DFT results

Formula & Space group & Theory & Unit cell volume [Å³] & Number of atoms in the cell \\
\hline
RbCaI₃ (rubidium calcium iodide) & Pnma, No. 62 & r²SCAN+rVV10 & 816.2 & 20 \\
AuHgPb₈ intermetallic & C222, No. 21 & AM05 & 584.4 & 20 \\